{"formula": "monoclinic Al2SiO4F2", "sg": "P21/m, #11", "xc": "PBE", "unit cell volume [Å³]": 184.0, "number of atoms in the cell": 18}
{"formula": "Li2Fe3Te2O12", "sg": "P1", "xc": "r2SCAN+U", "unit cell volume [Å³]": 207.1, "number of formula units Z": 1}
{"formula": "trigonal InAlN2", "sg": "P3m1, #156", "xc": "PET-OMat-S (machine-learned potential)", "unit cell volume [Å³]": 212.1, "number of atoms in the cell": 16}
{"formula": "orthorhombic CaLaLiSSe2", "sg": "Cmcm, #63", "xc": "GAM", "unit cell volume (24 atoms) [Å³]": 624.1, "volume per atom [Å³]": 26.00}